According to PBE, W$_{5}$Pd$_{4}$Si$_{4}$ (space group I4/m, No. 87) has a magnetic moment per formula unit of 0.00 μB.
At the r²SCAN level, YRuSi (space group P4/nmm, No. 129) shows a magnetic moment of 0.00 μB/formula unit.
At the PBE+U level, Cs3Mn2O2F7 (space group C2/c) (remark: another spin order may be lower) shows a total magnetic moment of 6.01 μB per formula unit.
According to r²SCAN, Mn$_{3}$Co$_{3}$Pt$_{2}$ (space group P4mm, No. 99) (remark: not the ground state) has a magnetic moment of 18.06 μB per formula unit.
At the PBEsol level, U$_{3}$Fe$_{3}$Sb$_{4}$ (space group I$\bar{4}$3d, No. 220) (remark: the magnetic order is undecided) shows a magnetic moment of 0.08 μB per formula unit.
According to r²SCAN, SrNbO2 (space group Immm) has a net magnetic moment of 0.00 μB/formula unit.
At the r²SCAN+rVV10 level, Bi$_{2}$Sn$_{3}$Se$_{3}$ (space group Pm$\bar{3}$m, No. 221) shows a total spin moment per formula unit of 0.00 μB.
According to r²SCAN+rVV10, Y$_{2}$Te$_{3}$ (yttrium(III) telluride) (space group Pnma, No. 62) has a total magnetic moment of 0.00 μB per formula unit.
At the r²SCAN level, Li$_{5}$Ni$_{3}$N$_{3}$ (space group P$\bar{6}$2m, No. 189) shows a net magnetic moment of 0.00 μB per formula unit.
At the r²SCAN level, Mg$_{3}$ZnO$_{4}$ (space group P4/mmm, No. 123) shows a total spin moment per formula unit of 0.00 μB.
At the r²SCAN+rVV10 level, Cs$_{3}$BiS$_{3}$ (space group P2$_{1}$3, No. 198) shows a total magnetic moment per formula unit of 0.00 μB.
At the r²SCAN level, TlBiS2 (space group R-3m) shows a magnetic moment of 0.00 μB per formula unit.
According to r²SCAN, RbV$_{2}$S$_{2}$F (space group P4/mmm, No. 123) has a magnetic moment of 0.00 μB/formula unit.
According to PBEsol, FePd2Pt (space group Fmmm) (remark: another spin order may be lower) has a magnetic moment per formula unit of 4.05 μB.
According to r²SCAN, Cu$_{2}$UO$_{2}$(PO$_{4}$)$_{2}$ (space group C2/m, No. 12) has a total magnetic moment per formula unit of 0.00 μB.
At the r²SCAN level, Sc$_{2}$Cu$_{5}$Ga$_{3}$ (space group R$\bar{3}$m, No. 166) shows a magnetic moment of 0.00 μB/formula unit.
According to r²SCAN+U+rVV10, TiCl$_{3}$ (titanium trichloride) (space group C2/m, No. 12) has a magnetic moment per formula unit of 0.00 μB.
At the rev-vdW-DF2 level, Ru$_{2}$CoSn (space group Fm$\bar{3}$m, No. 225) shows a net moment per formula unit of 2.39 μB.
According to r²SCAN, Rb$_{4}$Ge$_{4}$Si$_{3}$O$_{16}$ (space group R3m, No. 160) has a total magnetic moment of 0.00 μB/formula unit.
At the r²SCAN level, TbFe3B2 (space group P6/mmm) (remark: 4f moments left out) shows a total magnetic moment of 0.00 μB/formula unit.
According to LDA, C18H19Cl2FeN6O3S2 (space group Cc) (remark: another spin order may be lower) has a net magnetic moment per formula unit of 5.00 μB.
According to r²SCAN+rVV10, VTeSe (space group P$\bar{1}$, No. 2) has a net magnetic moment of 0.00 μB per formula unit.
At the r²SCAN level, Zn$_{2}$Pt$_{2}$SnO$_{8}$ (space group P4$_{3}$2$_{1}$2, No. 96) shows a total spin moment of 0.00 μB per formula unit.
According to r²SCAN, Nb2SnC MAX phase (space group P63/mmc) has a magnetic moment per formula unit of 0.00 μB.
At the PBEsol level, Fe$_{3}$NiSb$_{4}$ (space group P2/m, No. 10) (remark: doubtful; other calculations of this phase find no net moment) shows a total spin moment of 1.60 μB per formula unit.
At the r²SCAN level, Cr$_{3}$GeN (space group Pmc2$_{1}$, No. 26) shows a total spin moment per formula unit of 0.00 μB.
At the HSE06 level, chalcopyrite lithium indium telluride shows a total spin moment of 0.00 μB per formula unit.
According to HSE06, Na$_{2}$Li$_{3}$B$_{5}$O$_{10}$ (space group P2$_{1}$/c, No. 14) has a total spin moment of 0.00 μB/formula unit.
At the BEEF-vdW level, Na2Co2SnSe5 (space group C2) shows a total magnetic moment per formula unit of 0.00 μB.
At the r²SCAN level, K$_{2}$SrIn$_{7}$ (space group Cmcm, No. 63) shows a total spin moment of 0.00 μB per formula unit.
At the WC level, Rh2MnAl (space group P4/mmm) (remark: other calculations of this phase find no net moment) shows a total magnetic moment of 4.03 μB/formula unit.
According to HSE06, YTiSe (space group P4/nmm) (remark: another spin order may be lower) has a total spin moment per formula unit of 0.87 μB.